formula; symmetry; method; remark; result
HgBH3Te; Pnma; r2SCAN+rVV10; -; "volume of the unit cell 397.0 Å³; number of atoms in the cell 24; volume per atom 16.54 Å³"
CdMg3Po4; P-3m1; r2SCAN+rVV10; -; "conventional cell volume 231.6 Å³; number of formula units Z 1; volume per atom 28.95 Å³"
tetragonal SiS2; I-42d; PBE; -; "cell volume 278.6 Å³; number of formula units Z 4"
ordered Cd2SnS0.5Te2.5; P3m1; PBEsol; -; "cell volume V (12 atoms) 322.7 Å³; volume per atom 26.89 Å³"
half-Heusler BiPdY; F-43m; BLYP; -; "volume of the conventional unit cell (Z = 4) 320.6 Å³; volume per atom 26.72 Å³"
Mo2TiNb; Fm-3m; PBEsol; -; cell volume (16 atoms) 252.6 Å³
NaBa4CuO10C2; I-42m; HSE06; -; "unit cell volume 526.0 Å³; number of formula units Z 2"
PbAc2Se; I4_1/amd; r2SCAN+rVV10; -; cell volume V (16 atoms) 579.4 Å³
1T-TiTe2; P-3m1; optB88-vdW; -; "unit cell volume 85.24 Å³; number of atoms in the cell 3; volume per atom 28.41 Å³"
In5P4As; Imm2; PBE; -; "unit cell volume 540.9 Å³; number of atoms in the cell 20"
In2V2O7; Cm; HSE06; -; "volume of the unit cell (22 atoms) 291.7 Å³; volume per atom 13.26 Å³"
NaCl-type LiI; -; PET-MAD-S 1.6+D3(BJ) (machine-learned potential); -; "cell volume 207.2 Å³; number of formula units Z 4"
SnGeCO6; P312; r2SCAN; -; "unit cell volume (Z = 1) 81.00 Å³; volume per atom 9.000 Å³"
O3-NiNaO2; R-3m; SevenNet-l3i5 (machine-learned potential); -; "unit cell volume (hexagonal axes, 12 atoms) 123.6 Å³; volume per atom 10.30 Å³"
Cu2SmGe2; I4/mmm; MACE-MPA-0 (machine-learned potential); not the ground state; "conventional cell volume (Z = 2) 175.4 Å³; volume per atom 17.54 Å³"
Zr2Sc2O7; C2/m; optB88-vdW; -; volume of the unit cell (Z = 2) 326.5 Å³